InGeSe in R-3m; r²SCAN+rVV10; lattice contribution to the thermal conductivity at 300 K, maximized over direction (Boltzmann equation, r2SCAN functional) 16.17 W m-1 K-1
silver metagermanate in P2₁2₁2₁, temperature: 300; r²SCAN; lattice contribution to the thermal conductivity at 300 K, maximized over direction (Boltzmann equation, r2SCAN functional) 1.64 W m-1 K-1; direction-averaged phonon thermal conductivity of the isotopically pure crystal at 300 K from the Boltzmann transport equation with r2SCAN 1.44 W m-1 K-1; four-phonon scattering fraction for heat-carrying modes at 300 K from the Boltzmann transport equation with r2SCAN 11.7 %; phonon mean free path at 50% cumulative lattice thermal conductivity at 300 K (BTE, r2SCAN) 12.4 nm; phononic thermal conductivity κph parallel to the crystallographic a axis at 300 K from the BTE at the r2SCAN level 1.64 W m-1 K-1; phonon thermal conductivity along b at 300 K from r²SCAN Boltzmann transport calculations 1.17 W m-1 K-1